First-principles data

r²SCAN run on orthorhombic ZrPbS3 (Pnma), T/K = 300 finished: lattice thermal conductivity (a) = 0.63 W/(m K), lattice thermal conductivity (b) = 2.6 W/(m K), lattice thermal conductivity (c) = 0.54 W/(m K)
r2SCAN+U run on triclinic CoMgGe2O6 (P-1), T/K = 300 finished: lattice thermal conductivity = 11 W/(m K), isotopically pure lattice thermal conductivity = 11 W/(m K), lattice thermal conductivity in 100 nm grains = 6.4 W/(m K), lattice thermal diffusivity = 4.0 mm²/s, isochoric heat capacity = 2.75 MJ/(m³ K), heat capacity weighted anharmonic linewidth percent of frequency = 1.3